DFT results

According to DFT-PBE, GaAlTe3 in C2/m has a volume of the conventional unit cell (Z = 4) of 592.4 Å³.
According to MACE-MPA-0 (a learned potential that was trained on PBE), at its own relaxed structure and not DFT's, orthorhombic Re2O7 (rhenium heptoxide) in P212121 has a unit cell volume (Z = 8) of 1282 Å³ and a volume per atom of 17.81 Å³.
At the DFT-r2SCAN level, monoclinic Cd2Si2AsP3 in C2 shows a cell volume of 350.1 Å³, a number of atoms in the cell of 16 and a volume per atom of 21.88 Å³.
According to r2SCAN+rVV10, triclinic C8H12BiCu2I5N4 in P-1 has a unit cell volume of 1060 Å³, a number of atoms in the cell of 64 and a volume per atom of 16.57 Å³.
According to MACE-MPA-0 (machine-learned potential), triclinic Pd2P4S5O7 in P1 has a unit cell volume of 317.6 Å³ and a number of atoms in the cell of 18.
According to PBEsol+U, Mg2CdZnS4 in P-42m has a unit cell volume (8 atoms) of 177.8 Å³.
At the DFT-r2SCAN level, hexagonal BaSrZn4 in P6/mmm shows a unit cell volume of 159.1 Å³ and a number of formula units Z of 1.
At the SCAN level, rhombohedral PdCu in R-3m shows a unit cell volume (hexagonal axes, Z = 3) of 79.15 Å³.
According to DFT-r2SCAN, SnSiO4 in Cmmm has a volume of the conventional unit cell of 118.6 Å³ and a number of formula units Z of 2.
According to r2SCAN+rVV10, tetragonal RhIn3 in P42/mnm has a unit cell volume of 349.8 Å³ and a number of formula units Z of 4.
At the MACE-MPA-0 (machine-learned potential) level, Au2Cu3AgIn8 in P1 shows a cell volume of 301.6 Å³ and a number of formula units Z of 1.
According to MACE-MPA-0 (machine-learned potential), In2GaN3 in Imm2 has a cell volume V (Z = 2) of 174.4 Å³.
According to r2SCAN+U, monoclinic Li4ZnFeO6 in C2 has a conventional cell volume of 204.5 Å³ and a number of formula units Z of 2.
At the r2SCAN+U level, orthorhombic BaNi2Sc8O15 in Cmc21 shows a unit cell volume (104 atoms) of 1252 Å³.
According to DFT-PBEsol, rhombohedral Pd2NiSb4 in R-3m has a cell volume (hexagonal axes, 21 atoms) of 432.9 Å³.
According to DFT-PBEsol, rhombohedral NaSmTe2 in R-3m has a volume of the unit cell (hexagonal axes, Z = 3) of 383.6 Å³ and a volume per atom of 31.96 Å³.
According to r2SCAN+rVV10, ZnGeSiO5 in P2/c has a volume of the conventional unit cell (Z = 4) of 469.1 Å³.
According to r2SCAN+rVV10, tetragonal Cd5TeS4 in I-4m2 has a cell volume of 535.0 Å³, a number of formula units Z of 2 and a volume per atom of 26.75 Å³.
At the PET-MAD-S 1.6 (machine-learned potential) level, monoclinic ordered Sn0.5Ge0.5O2 in P21/c shows a volume of the conventional unit cell of 127.6 Å³ and a number of atoms in the cell of 12.
According to r2SCAN+rVV10, MgCdZn2Te4 in I-42m has a unit-cell volume of 495.2 Å³, a number of formula units Z of 2 and a volume per atom of 30.95 Å³.
According to rVV10, orthorhombic Ba3Tb2P4S16 in Pbcn has a cell volume V of 2523 Å³ and a number of atoms in the cell of 100.
At the DFT-PBE level, IrSnO4 in Cmmm shows a unit-cell volume (12 atoms) of 142.9 Å³.
According to DFT-r2SCAN, triclinic NaScF4 (sodium scandium tetrafluoride) in P1 has a unit cell volume of 189.9 Å³ and a number of atoms in the cell of 18.
At the PBE+U level, tetragonal LiEu2Ga7 in P-4m2 shows a cell volume V (Z = 1) of 212.0 Å³ and a volume per atom of 21.20 Å³.